First-principles data

BaMg2P2 in I4/mmm was studied in PET-OMat-S (machine-learned potential), where its volume of the conventional unit cell equals 243.3 Å³, its number of formula units Z equals 2 and its volume per atom equals 24.33 Å³.

Al3Si4Y2 in Cmce, no. 64 was studied in r²SCAN, where its cell volume V equals 654.8 Å³ and its number of atoms in the cell equals 36.

Within r²SCAN, HfLaNO2 in I2_12_12_1, no. 24 is found to have a volume of the conventional unit cell (20 atoms) of 278.2 Å³ and a volume per atom of 13.91 Å³.

Within PBEsol, Ni3Sb in Pm-3m, no. 221 is found to have a volume of the unit cell (4 atoms) of 49.81 Å³.

stannite Ag2ZnSiSe4 in I-42m was studied in r²SCAN, where its cell volume V (Z = 2) equals 386.2 Å³.

C2Li2NiO6 in P2_1/c, no. 14 was studied in r²SCAN+U, where its unit-cell volume equals 220.2 Å³ and its number of formula units Z equals 2.

Within MACE-MPA-0 (machine-learned potential), As2Ga5N3 in Cm, no. 8 is found to have a unit cell volume (20 atoms) of 316.7 Å³.

AuIrNi6 in P4/mmm, no. 123 was studied in PET-OMat-S (machine-learned potential), where its unit cell volume (8 atoms) equals 97.68 Å³.